Computed values

compound & symmetry & functional & remark & energy of mixing from NbPd2 and NbCo2 in the Immm structure [meV/atom] \\
\hline
PdCoNb & Imm2, #44 & PBEsol+SOC & doubtful: the cell and its end members may not have kept one structure & 53.33 \\